Calculations on Cu2CdSiTe4 (Fmm2) with DFT (PBEsol) yield a unit-cell volume (32 atoms) of 871.3 Å³.

Calculations on C7H3ClN2O2 (P-1) with r²SCAN+D3(BJ) yield a unit-cell volume of 364.8 Å³, a number of formula units Z of 2 and a volume per atom of 12.16 Å³.